Simulation summary

beta-oxalic acid (C₂H₂O₄), P = 3 GPa | rVV10 | lowest optical phonon frequency at Γ (imaginary shown as negative): 90.19 cm⁻¹
CaCdK₂Sb₂ (No. 115) | PBEsol | lowest optical phonon frequency at Γ (imaginary shown as negative): 70.66 cm⁻¹